DFT results

| Crystal | Space group | System | Theory | Remark | Theoretical bandgap energy [eV] | observed |
|---|---|---|---|---|---|---|
| Zn3Sb6SeS2 | #8 | - | GLLB-SC | - | 0.8 | - |
| PuSe2Br2 | #2 | - | r2SCAN+rVV10 | - | 0.5 | - |
| Ce3LiRb4S8 | #166 | - | r2SCAN+rVV10 | - | 0.0 | - |
| LuLiCs2I6 | #225 | - | HSE06 | - | 4.3 | - |
| Ag2Ti | #191 | - | HISS | - | 0.0 | - |
| Ga3Ti4Y2N3 | #15 | - | r2SCAN | - | 0.0 | - |
| Ni10PtFe | #12 | - | LDA | - | 0.0 | - |
| AgCeCl6 | #12 | - | r2SCAN+rVV10 | - | 0.5 | - |
| PtZrGe | #216 | -4.5% biaxial strain in the (001) plane | r2SCAN-L | - | 1.0 | - |
| RhNb | - | (001) thin film, about 11 Å thick, with V for the outermost Nb | optB86b-vdW+SOC | - | 0.0 | - |
| Ti3Ni2Rh | P2/m | - | r2SCAN | - | 0.0 | - |
| AlO | Imm2 | - | vdW-DF2 | - | 2.7 | - |
| HgNa2Se2 | #139 | +1.6% biaxial strain in the (001) plane, other dimensions held | GW (G0W0@r2SCAN) | - | 2.8 | - |
| TlKMg2Cs2Te4 | #8 | +1.5% shear strain between [100] and [010] | HSE06 | - | 2.3 | - |
| Na2TbScSe4 | P2/m | - | HSE06 | 4f levels left out | 2.4 | - |
| CaPdP2O7 | Imma | - | r2SCAN | - | 0.8 | - |
| CdCsAs | #129 | - | evGW0@r2SCAN | - | 0.8 | - |
| Li2SiTe3 | Cmc21 | - | HSE06 | - | 2.0 | - |
| Ta3RhBe8 | P3m1 | - | r2SCAN | - | 0.0 | - |
| Y2RhSn | P21/m | (100) surface, 5.8 Å film | HISS | - | 0.0 | - |
| TiBeLi2O4 | #82 | - | HSE06 | - | 6.8 | - |
| ZnCaO2 | #141 | - | r2SCAN | - | 3.0 | - |
| Zr3CN2 | #71 | - | r2SCAN | - | 0.0 | - |
| Zr2Si | #139 | - | r2SCAN | - | 0.0 | Zr2Si (tetragonal, I4/mcm): band gap 0 eV (metallic, no gap) |
| Sr5MgS6 | C2/m | +2.4% uniaxial strain along [010] | DD-r2SCANH | - | 4.3 | - |
| HgAg2SiS3Te | #8 | (010) face, 11.9 Å film | HSEsol | - | 1.8 | - |
| Co2Te2BrCl | Pmm2 | - | HSE06 | - | 0.0 | - |
| AgPt2Ca3 | #65 | - | r2SCAN | - | 0.0 | - |
| GaP | #136 | - | HSE06 | - | 1.9 | GaP (phase not stated): band gap 2.26 eV (near room temperature) |
| TiNi9Ge2 | P4/mmm | - | r2SCAN | - | 0.0 | - |
| YBa2PoO6 | #148 | - | r2SCAN | - | 0.0 | - |
| GaInBa2O5 | #8 | +1% biaxial strain in the (001) plane | HSE06 | - | 3.4 | - |